Computed values

NiRh5Ir6 (Immm) by r2SCAN -> main component V_zz of the EFG tensor at Ni 0.80 ×10²¹ V/m², electric field gradient asymmetry η at the nickel nucleus 0.17, magnitude of the Ni quadrupole coupling constant 3.13 MHz, highest-frequency Ni NQR line 1.57 MHz